| crystal | symmetry | functional | result |
|---|---|---|---|
| body-centered cubic magnesium | - | PET-MAD-S 1.6 (machine-learned potential) | cell volume V (2 atoms) 45.02 Å³ |
| C14 TiMn2 | - | r2SCAN+D4 | cell volume V 168.2 Å³; number of formula units Z 4; volume per atom 14.02 Å³ |
| GeSi3 | #156 | PET-MAD-S 1.6 (machine-learned potential) | cell volume V 166.3 Å³; number of formula units Z 2 |
| Li5VF8 | Cmmm | r2SCAN+U | cell volume V (Z = 2) 276.4 Å³ |
| Pd2PtNi5 | Cmmm | DFT-PBEsol | cell volume V 195.1 Å³; number of atoms in the cell 16; volume per atom 12.19 Å³ |
| LaPdIn2 | Cmcm | DFT-r2SCAN | cell volume V 381.8 Å³; number of atoms in the cell 16 |
| NaCu2AuCl8 | #10 | r2SCAN+rVV10 | cell volume V 279.1 Å³; number of atoms in the cell 12; volume per atom 23.26 Å³ |
| Y2BiSe4 | #74 | DFT-r2SCAN | cell volume V 815.9 Å³; number of atoms in the cell 28 |
| InNpVCl6 | #163 | r2SCAN+U | cell volume V (Z = 2) 560.7 Å³ |
| Fe7Pd5 | #123 | DFT-r2SCAN | cell volume V 160.6 Å³; number of atoms in the cell 12 |
| ordered Zn0.2Cd0.8S0.2Se0.8 | #44 | MACE-MPA-0 (machine-learned potential) | cell volume V (20 atoms) 559.9 Å³ |
| ZrNb3C4 | #166 | PET-OMAD-S (machine-learned potential) | cell volume V (hexagonal axes, 24 atoms) 273.6 Å³ |
| BaHfAs2 | #194 | vdW-DF2 | cell volume V 230.2 Å³; number of atoms in the cell 8 |
| Sc2InS | #160 | r2SCAN+SOC | cell volume V (hexagonal axes, 12 atoms) 251.8 Å³ |
| Zn2SeTe | #156 | Stillinger-Weber (force field) | cell volume V 102.6 Å³; number of formula units Z 1; volume per atom 25.64 Å³ |
| ordered Ir4Mg2.5Cd0.5Si | #38 | DFT-r2SCAN | cell volume V (32 atoms) 456.8 Å³; volume per atom 14.28 Å³ |